Calculations on tetragonal Ti2Fe3Al [P4/mmm] with DFT-PBEsol yield a cell volume V (6 atoms) of 73.06 Å³ and a volume per atom of 12.18 Å³.

With DFT-r2SCAN, we obtain for orthorhombic LaAsS [Pnma] a cell volume V of 288.6 Å³ and a number of formula units Z of 4.

Calculations on rhombohedral K3B6O10Cl [R3m] with r2SCANh yield a unit cell volume (hexagonal axes) of 774.6 Å³ and a number of atoms in the cell of 60.

With r2SCAN-L, we obtain for SiO2 [Ibam] a unit-cell volume (Z = 12) of 458.6 Å³.

Calculations on trigonal Hf3ZrNb2N6 [P-3m1] with DFT-r2SCAN yield a unit cell volume of 136.3 Å³ and a number of atoms in the cell of 12.

With r2SCAN+SOC, we obtain for ScRhSi [Pnma] a conventional cell volume of 190.9 Å³ and a number of formula units Z of 4.

With PET-OMAD-S (machine-learned potential), we obtain for tetragonal Zr3Si5C8 [P-4] a cell volume V (Z = 1) of 197.6 Å³ and a volume per atom of 12.35 Å³.

With AM05, we obtain for cubic Si4Ge3C [P-43m] a conventional cell volume of 143.3 Å³ and a number of atoms in the cell of 8.

Calculations on Rh5Zn [P4/mmm] with DFT-PBEsol yield a unit cell volume (Z = 1) of 80.62 Å³.

With DFT-r2SCAN, we obtain for Cu3Au-type HfIr3 a conventional cell volume of 61.25 Å³, a number of formula units Z of 1 and a volume per atom of 15.31 Å³.

Calculations on rhombohedral Ti2N [R-3m] with r2SCAN+D3 yield a cell volume (hexagonal axes, Z = 3) of 110.2 Å³.

Calculations on AlGa3As4 [Cc] with DFT (LDA) yield a unit cell volume of 714.6 Å³ and a number of atoms in the cell of 32.

With DFT-r2SCAN, we obtain for cubic Li2S a unit-cell volume (Z = 4) of 184.9 Å³.

Calculations on trigonal KAg3Se2 [P-3m1] with DFT-HSE06 yield a volume of the unit cell (6 atoms) of 190.4 Å³.

Calculations on monoclinic InSe [C2/m] with MACE-MPA-0+D3(BJ) (machine-learned potential) yield a unit cell volume of 695.9 Å³ and a number of atoms in the cell of 24.

Calculations on trigonal Zr2Pb2C [P-3m1] with DFT-r2SCAN yield a volume of the unit cell (Z = 1) of 113.4 Å³.

With HISS+SOC, we obtain for monoclinic WO3 [P2_1/c] a cell volume V of 433.1 Å³ and a number of formula units Z of 8.

With PET-MAD-S 1.6 (machine-learned potential), we obtain for tetragonal NaPb [P4/mmm] a volume of the unit cell of 55.36 Å³ and a number of formula units Z of 1.

Calculations on triclinic Ca2Ni3F12 [P1] with r2SCAN+U yield a volume of the unit cell of 210.1 Å³ and a number of atoms in the cell of 17.

Calculations on tetragonal CuAlGeS4 [I-4] with DFT-r2SCAN yield a unit cell volume of 285.6 Å³ and a number of formula units Z of 2.

Calculations on Lu2Pd2Si [Immm] with DFT-PBEsol yield a unit cell volume (10 atoms) of 187.2 Å³.

Calculations on CsMgF3 [P63/mmc] with DFT-HSE06 yield a unit cell volume (10 atoms) of 183.7 Å³.

With DFT-PBEsol, we obtain for orthorhombic Ni5AgSn2 [Amm2] a volume of the conventional unit cell of 213.2 Å³ and a number of atoms in the cell of 16.

With AM05, we obtain for tetragonal CoFePt2 [I-4m2] (remark: not the ground state) a conventional cell volume (8 atoms) of 103.8 Å³ and a volume per atom of 12.97 Å³.

Calculations on trigonal Ba2ThSn2P4 [P-3m1] with r2SCAN+rVV10 yield a volume of the conventional unit cell of 255.6 Å³ and a number of atoms in the cell of 9.

With DFT-r2SCAN, we obtain for orthorhombic ScCrC2 [Pmmn] a conventional cell volume of 165.0 Å³, a number of formula units Z of 4 and a volume per atom of 10.31 Å³.

With rev-vdW-DF2, we obtain for monoclinic TiMo3Se5Te3 [Cm] a unit cell volume of 542.5 Å³ and a number of atoms in the cell of 24.

With r2SCAN+D3(BJ)-ATM, we obtain for MgHg2Zn3Te6 [P3m1] a volume of the unit cell of 374.8 Å³, a number of atoms in the cell of 12 and a volume per atom of 31.23 Å³.

With DFT-r2SCAN, we obtain for PbGe3Te4 [Pm] a cell volume V of 245.6 Å³, a number of atoms in the cell of 8 and a volume per atom of 30.70 Å³.

With DFT (LDA), we obtain for InGa3Te4 [P3m1] a volume of the conventional unit cell of 244.2 Å³, a number of atoms in the cell of 8 and a volume per atom of 30.52 Å³.

Calculations on orthorhombic Pd2PtGe2 [Cmc2_1] with r2SCAN+SOC yield a cell volume of 317.0 Å³ and a number of atoms in the cell of 20.

Calculations on cubic NaLi2Sb [Fm-3m] with DFT-PBEsol yield a unit cell volume (16 atoms) of 310.9 Å³.